DFT results

We ran DFT-r2SCAN on V4Pd5Pt3 (space group C2) and found that its conventional cell volume is 342.4 Å³ and its number of formula units Z is 2.
We ran rVV10 on Bi3ScSe3Te3 (space group R3m) and found that its volume of the conventional unit cell (hexagonal axes) is 952.0 Å³ and its number of atoms in the cell is 30.
We ran DFT-PBEsol on Cd2SnS2Te (space group Imm2) and found that its volume of the conventional unit cell is 281.0 Å³ and its number of formula units Z is 2.
When VAl (space group Pmma) is calculated with PET-MAD-S 1.6 (machine-learned potential), the unit cell volume (Z = 2) is 56.30 Å³.
When Al5N4As (space group R-3m) is calculated with DFT-PBEsol, the cell volume (hexagonal axes, 30 atoms) is 307.6 Å³.
We ran r2SCAN+rVV10 on PbTb2I2 (space group P-3m1) and found that its volume of the conventional unit cell (Z = 1) is 178.0 Å³.
We ran LDA+U on α-quartz silicon(IV) oxide (space group P3221) and found that its volume of the conventional unit cell is 104.5 Å³ and its number of formula units Z is 3.
We ran r2SCAN+rVV10 on BaAlSbS4 (space group P21/m) and found that its cell volume (Z = 2) is 374.9 Å³.
When Zn3BeS2Te2 (space group Pm) is calculated with DFT-HSE06, the unit cell volume is 181.3 Å³ and the number of formula units Z is 1.
When dimanganese trioxide (Mn2O3) (space group Cmcm) is calculated with PET-OMat-S (machine-learned potential), the unit cell volume (Z = 8) is 477.5 Å³.
We ran DFT-r2SCAN on hafnium monoboride (HfB) (space group Cmcm) and found that its unit cell volume (Z = 4) is 103.3 Å³.
We ran DFT-r2SCAN on LiMoS2 (space group P-1) and found that its unit cell volume is 246.6 Å³ and its number of formula units Z is 4.